Computed values

Q: What does DFT (PBEsol) give for ScRhPtAu (Pmmm)?
A: The min. optical phonon freq. at Γ (imag. as negative) is 98.52 cm^-1, the electron-phonon mass enhancement parameter λ is 0.321 and the electron mean free path λ (300 K) is 6.072 nm.

Q: What does r2SCAN+U + SOC give for electrons in InTiF5 (Immm) (remark: The electrons are so heavy that they may hop rather than move in bands, which the calculation assumes)?
A: The max. power factor/τ (T = 300 K) is 14 ×10¹⁰ W/(m K² s), the max. power factor/τ (T = 600 K) is 23 ×10¹⁰ W/(m K² s) and the max. power factor/τ (T = 900 K) is 28 ×10¹⁰ W/(m K² s).

Task: estimate the DFT-LDA result for Pt2B (P6_3/mmc).
Answer: volume per atom 12.4 Å³ per atom

Task: estimate the r2SCAN meta-GGA result for V3B7 (C2/m).
Answer: ΔEf -0.70 eV/atom